tetragonal Pd4Mg3Al [I4/mmm] by r2SCAN+SOC → unit cell volume 244.2 Å³, number of atoms in the cell 16